Computed values

HSE06 predicts that W has a unit cell volume (2 atoms) of 31.64 Å³ and a volume per atom of 15.82 Å³.
PBEsol predicts that cerium carbide (CeC$_{2}$) (I4/mmm, tetragonal) has a unit cell volume of 85.87 Å³ and a number of formula units Z of 2.
r2SCAN predicts that gamma-HMnO2 (P21/c) has a unit cell volume (16 atoms) of 134.4 Å³ and a volume per atom of 8.399 Å³.
PBEsol+D3(BJ) predicts that MgS$_{4}$Se$_{2}$Zn$_{5}$ (P3m1, trigonal) has a unit cell volume (12 atoms) of 241.4 Å³ and a volume per atom of 20.11 Å³.
r2SCAN predicts that zinc scandium nitride (Zn$_{3}$Sc$_{2}$N$_{4}$) (P3m1, trigonal) has a unit cell volume (9 atoms) of 102.3 Å³.
r2SCAN+rVV10 predicts that gallium tin oxide (Ga$_{2}$SnO$_{3}$) (C2/m, monoclinic) has a unit cell volume (96 atoms) of 1286 Å³.
PW91 predicts that calcium antimonide (Ca$_{2}$Sb) (I4/mmm, tetragonal) has a unit cell volume of 380.8 Å³, a number of atoms in the cell of 12 and a volume per atom of 31.73 Å³.
r2SCAN gives magnesium tantalum nitride (Mg$_{3}$Ta$_{2}$N$_{4}$) (P2/m, monoclinic) a unit cell volume (72 atoms) of 830.2 Å³ and a volume per atom of 11.53 Å³.